Within r2SCAN+rVV10, Rb3At2Br (Immm) is found to have a calculated minimum direct band gap of 3.62 eV, a calculated electronic band gap E_g with SOC included of 2.86 eV and a calculated direct band gap with SOC of 2.86 eV.
BiCsHIn (P3m1, no. 156) was studied in DFT-HSE06, where its calculated minimum direct band gap equals 0.46 eV and its calculated electronic band gap E_g with SOC included equals 0.00 eV.
Within DFT-HSE06, Cs2Li2O4Si (P-1, no. 2) is found to have a calculated minimum direct band gap of 5.68 eV and a calculated electronic band gap E_g with SOC included of 5.53 eV.
Within DFT-HSE06, Gd3In5O12 (P-3m1) is found to have a calculated minimum direct band gap of 2.69 eV.
Br4CeH2La (P-6m2, no. 187) was studied in DFT-HSE06, where its calculated minimum direct band gap equals 4.20 eV.
Within DFT-HSE06, As2BaGe2Sb2Sn2Sr (P42, no. 77) is found to have a calculated minimum direct band gap of 0.55 eV, a ρ_calc of 5.42 g/cc and a formation energy ΔE_cp relative to the most competing phases of 69 meV per atom.
Within r2SCAN+rVV10, C4H6FKN2O6S (P-1, no. 2) is found to have a calculated minimum direct band gap of 4.59 eV.
AmB2ClO4 (P-1, no. 2) was studied in DFT-HSE06, where its calculated minimum direct band gap equals 3.29 eV.